r²SCAN+rVV10 predicts that a hexagonal Tb(0001)/cubic ZrO2(111) stack has a shortest nearest-neighbor distance across the interface of 2.22 Å and an interface dipole Δ of -0.10 eV.
r2SCAN gives a v(Mn)[0] center in Mn2VGa [Fm-3m, No. 225] (Mn-rich limit) an energy of formation with atoms fixed at their unrelaxed positions of 1.58 eV and a change in total magnetization of -3.7 μ_B.
r²SCAN+rVV10 with HSE06 band edges gives the cubic AlSb(110)/cubic GaN(110) interface a hole barrier from the film into the substrate of 1.89 eV and an electron barrier from the substrate into the film of 0.44 eV.
r2SCAN predicts that MgHg4Se2Te3 [I-4m2] (remark: without LO-TO splitting) has a highest Γ-point phonon frequency of 270 1/cm.
r²SCAN+rVV10 gives Zn4Sn2SeS3Cl8 [Pm, No. 6] an elastic shear modulus of 12 GPa and a Young's modulus of 31 GPa.
MS0 gives Ga4AlP3As2 [Imm2, No. 44] a volume of 21.4 Å3/atom.
PET-OMat-S (machine-learned potential) gives CrFePt6 [P4/mmm, No. 123] (superlattice with 1/1 periodicity) a formation energy from the elements of -0.23 eV per atom.
HSE06 + SOC gives p-type carriers in LaCuTeS [P21/c, No. 14] a highest power factor normalised by the relaxation time at 300 K with a Seebeck coefficient of magnitude no less than 100 microvolts per K of 2.6 ×10¹⁰ W/(m K² s) and a highest power factor normalised by the relaxation time at 600 K with a Seebeck coefficient of magnitude no less than 100 microvolts per K of 14 ×10¹⁰ W/(m K² s).
r2SCAN gives CaZn [Cmcm, No. 63] a volume of 26.1 Å3/atom.
HSE06 predicts that Li3NpTi2Se6 [C2/m] has a calculated bandgap energy of 0.78 eV.
HSE06 gives Cs2HgZnF6 [Fm-3m, No. 225] a calculated bandgap energy of 3.76 eV.
HSE06 predicts that CaYNTe [R3m] has a calculated minimum direct energy gap of 1.61 eV and a calculated band gap with SOC of 0.27 eV.
r2SCAN predicts that Ag6AuSb [P-1] has a formation energy from the elements of 0.06 eV per atom.
r²SCAN+rVV10 gives La3CoSb [Pnma, No. 62] a N(EF) with SOC of 0.52 per eV per atom.
r2SCAN predicts that VCuGaAl [Pmmm] has an elastic tensor component C44 of 111 GPa, an elastic tensor component C55 of 89.9 GPa and an elastic tensor component C66 of 103 GPa.
HISS+SOC gives BaRh2GeAs [I4mm, No. 107] (remark: without LO-TO splitting) a highest Γ-point phonon frequency of 276 1/cm.
r²SCAN+rVV10 gives Mg4Se3S [R3m, No. 160] an elastic tensor component C11 of 83.1 GPa, an elastic tensor component C12 of 40.6 GPa, an elastic tensor component C13 of 35.0 GPa, an elastic tensor component C33 of 89.6 GPa, an elastic tensor component C44 of 15.3 GPa and an elastic tensor component C14 of 8.0 GPa.
HSE06 predicts that interstitial Cr in tetragonal PbTiO3 [P4mm] (remark: further charges may be stable) has a zero-phonon line (ZPL) for electron capture at q = +3 of 2.36 eV, a relaxation energy E_rel (electron capture, initial charge +3) of 0.79 eV, a mean phonon energy of the q → q − 1 electron-capture transition with q = +3 of 77 meV, a lower bound on the Huang–Rhys factor S for electron capture in charge state +3 of 10.2, a classical barrier for nonradiative electron capture in the +3 charge state of 0.79 eV and a luminescence band maximum for radiative capture of an electron by the defect with charge +3 of 1.57 eV.
vdW-DF2 gives a (010) film of TaIr2 (about 12 Å thick, with Au for the outermost Ir) a work function Φ of 4.45 eV.
r²SCAN+rVV10 predicts that SiSe2 [P21/c] has an electron band mass of 0.64 m_0.
r²SCAN+rVV10 predicts that PaSe5 [Cmcm, No. 63] has a N(EF) with SOC of 0.12 per eV per atom.
r2SCAN predicts that Mg4Ni2Ga3 [C2/m, No. 12] has an elastic tensor component C46 of -18.7 GPa.
r2SCAN predicts that RbAu(SeO4)2 [C2/m, No. 12] has a formation energy from the elements of -0.79 eV per atom.
r2SCAN predicts that CrMoO4 [Cmm2, No. 35] has a calculated minimum direct energy gap of 0.85 eV.
PBEsol gives a neutral Cd vacancy (site 2 of 4) in Cd4Zn2S5Te [Cm] (24-atom cell) (remark: doubtful: it relaxed to a cell whose proportions differ from the given one's by over 8%) a net μ_spin per cell of 0.666 μ_B and a largest single-site spin moment (m_max) of 0.100 μ_B.
MACE-MPA-0 (machine-learned potential) gives YTaN2O [Ima2, No. 46] (remark: without LO-TO splitting) a highest Γ-point phonon frequency of 898 1/cm.
r²SCAN + SOC gives mobile electrons in ZrGeTe [P4/nmm, No. 129] (remark: The undoped crystal's own electrons and holes change the coefficient by 10 μV/K or more up to 10²¹ per cm³ at 300 K, up to 10²¹ at 600 K and up to 10²¹ at 900 K, and the second set's often at heavier doping and lower temperature too. Those values, of which some even have their sign reversed, hang on the overlap, and on giving electrons and holes the same relaxation time. r2SCAN can close a real gap. HSE06 gives these bands no gap) a S (600 K, doping 1e+21 cm⁻³) of 2 μV K⁻¹.
r2SCAN predicts that ZrFe4Pt [F-43m] has an electron occupation of the 4d subshell per zirconium atom of 3.2, a zirconium 4d band centre (filled states only, Fermi level at zero) of -2.66 eV, an electron occupation of the 3d subshell per iron atom of 6.7, an iron 3d band centre (filled states only, Fermi level at zero) of -2.60 eV, an electron occupation of the 5d subshell per platinum atom of 9.0 and a platinum 5d band centre (filled states only, Fermi level at zero) of -3.69 eV.
r2SCAN predicts that SrFePdAl5 [Imm2, No. 44] has a Sr 4d projected DOS at the Fermi level (states/eV per Sr atom) of 0.23, a Fe 3d projected DOS at the Fermi level (states/eV per Fe atom) of 0.93, a Pd 4d projected DOS at the Fermi level (states/eV per Pd atom) of 0.12 and an Al 3p projected DOS at the Fermi level (states/eV per Al atom) of 0.22.
r2SCAN gives CsRb3Hg2Pb2 [Pm, No. 6] a distance between the nearest mercury and lead atoms of 2.86 Å, a distance between the nearest rubidium and mercury atoms of 3.88 Å, a distance between the nearest rubidium and lead atoms of 3.89 Å and a distance between the nearest cesium and rubidium atoms of 3.93 Å.
r²SCAN with HSE06 band edges predicts that a V(Ag) center in NaAgZnF4 [Imma, No. 74] (remark: further charges may be stable) has a transition level ε(0/−1) measured from the VBM of 1.79 eV and a transition level ε(0/−1) measured down from the CBM of 1.99 eV.
r2SCAN predicts that the (001) surface plane of CePdIn4 [Cmcm, No. 63] (top layer In, then In and CePdIn) has a work function Φ of 4.18 eV.